DFT results

Formula & Space group & Case & Functional & Remark & Result \\
\hline
Zn₂SnSiAs₄ & I-42m, tetragonal & holes in the valence band & r2SCAN+SOC & The undoped crystal's own electrons and holes change the coefficient by 10 μV/K or more up to 10¹⁹ per cm³ at 600 K and up to 10¹⁹ at 900 K, and the second set's often at heavier doping and lower temperature too. Those values, of which some even have their sign reversed, hang on the gap, and on giving electrons and holes the same relaxation time. r2SCAN usually makes a gap too narrow. HSE06 gives these bands a gap of 0.69 eV & maximum S²σ/τ at 300 K 9.2 ×10¹⁰ W/(m K² s); maximum S²σ/τ at 600 K 36 ×10¹⁰ W/(m K² s); maximum S²σ/τ at 900 K 72 ×10¹⁰ W/(m K² s) \\
thallium copper fluoride Tl₂CuF₆ & I-4m2, tetragonal & - & HSE06 & - & largest local moment 0.82 μ_B; saturation magnetization 0.00 T; energy change from FM to the most stable non-FM ordering -4 meV per magnetic atom \\